Calculated properties

NiHf₂S₄ in Cm by DFT-r2SCAN → field gradient Vzz (Ni) -0.77 ×10²¹ V/m², field gradient's asymmetry (Ni) 0.05, quadrupole coupling size (Ni) 3.01 MHz, highest NQR line (Ni) 1.51 MHz
RaMg(CO₃)₂ in R-3m by DFT-r2SCAN → field gradient Vzz (C) 3.07 ×10²¹ V/m², field gradient's asymmetry (C) 0.00, field gradient Vzz (O) -12.5 ×10²¹ V/m², field gradient's asymmetry (O) 0.98, quadrupole coupling size (O) 7.72 MHz, highest NQR line (O) 2.05 MHz
TlCeCuSe₃ in Cmcm by r²SCAN+rVV10 → field gradient Vzz (Tl) 3.42 ×10²¹ V/m², field gradient's asymmetry (Tl) 0.25, field gradient Vzz (Cu) -0.31 ×10²¹ V/m², field gradient's asymmetry (Cu) 0.79, quadrupole coupling size (Cu) 1.65 MHz, highest NQR line (Cu) 0.909 MHz
C₆H₁₈N₂O₁₀Te₂V₂ in P2₁/c by r²SCAN+U+rVV10 → field gradient Vzz (N) -2.90 ×10²¹ V/m², field gradient's asymmetry (N) 0.26, quadrupole coupling size (N) 1.43 MHz, highest NQR line (N) 1.17 MHz, field gradient Vzz (V) 5.99 ×10²¹ V/m², field gradient's asymmetry (V) 0.57
TlInGa₂Br₈ in I-4m2 by r²SCAN+rVV10 → field gradient Vzz (Tl) -4.82 ×10²¹ V/m², field gradient's asymmetry (Tl) 0.00, field gradient Vzz (In) -2.00 ×10²¹ V/m², field gradient's asymmetry (In) 0.00, quadrupole coupling size (In) 37.4 MHz, highest NQR line (In) 6.23 MHz
BaFeMo2O8 in C2/m by r²SCAN+U → field gradient Vzz (Mo) 5.70 ×10²¹ V/m², field gradient's asymmetry (Mo) 0.00, quadrupole coupling size (Mo) 3.03 MHz, highest NQR line (Mo) 0.909 MHz
Ba₂Sr₂As₂O in I4/mmm by r²SCAN+rVV10 → field gradient Vzz (Ba) -3.45 ×10²¹ V/m², field gradient's asymmetry (Ba) 0.00, quadrupole coupling size (Ba) 19.7 MHz, highest NQR line (Ba) 9.85 MHz, field gradient Vzz (Sr) -12.1 ×10²¹ V/m², field gradient's asymmetry (Sr) 0.00
Cs₂MgU₂Te₆ in C2/m by r²SCAN+rVV10 → field gradient Vzz (Cs) -9.10 ×10²¹ V/m², field gradient's asymmetry (Cs) 0.02, quadrupole coupling size (Cs) 0.755 MHz, highest NQR line (Cs) 0.162 MHz, field gradient Vzz (Mg) 0.22 ×10²¹ V/m², field gradient's asymmetry (Mg) 0.70
MoPd12Sn3 in P4/mmm by DFT-r2SCAN → field gradient Vzz (Mo) -0.91 ×10²¹ V/m², field gradient's asymmetry (Mo) 0.00, quadrupole coupling size (Mo) 0.484 MHz, highest NQR line (Mo) 0.145 MHz
Bi2MgO5 in Cmcm by DFT-r2SCAN → field gradient Vzz (Bi) -17.4 ×10²¹ V/m², field gradient's asymmetry (Bi) 0.63, quadrupole coupling size (Bi) 177 MHz, highest NQR line (Bi) 28.5 MHz, field gradient Vzz (Mg) 1.12 ×10²¹ V/m², field gradient's asymmetry (Mg) 0.50
La3CuAu3 in Imm2 by DFT-r2SCAN → field gradient Vzz (Cu) 7.04 ×10²¹ V/m², field gradient's asymmetry (Cu) 0.10, quadrupole coupling size (Cu) 37.5 MHz, highest NQR line (Cu) 18.8 MHz
Hg(NO₃)I in Pnma by r²SCAN+rVV10 → field gradient Vzz (I) -68.1 ×10²¹ V/m², field gradient's asymmetry (I) 0.02
YbPd₅Ga₂ in I4/mmm by DFT-r2SCAN → field gradient Vzz (Ga) -3.79 ×10²¹ V/m², field gradient's asymmetry (Ga) 0.00, quadrupole coupling size (Ga) 15.7 MHz, highest NQR line (Ga) 7.84 MHz
Sb₂AsP in Cm by r²SCAN+rVV10 → field gradient Vzz (As) -8.66 ×10²¹ V/m², field gradient's asymmetry (As) 0.21, quadrupole coupling size (As) 65.2 MHz, highest NQR line (As) 32.8 MHz, field gradient Vzz (P) -5.22 ×10²¹ V/m², field gradient's asymmetry (P) 0.04
Cs₄AgAu₃ in Pmm2 by DFT-r2SCAN → field gradient Vzz (Ag) 8.88 ×10²¹ V/m², field gradient's asymmetry (Ag) 0.75
MgZr₄Ir₅ in P4/mmm by DFT-r2SCAN → field gradient Vzz (Mg) -0.01 ×10²¹ V/m²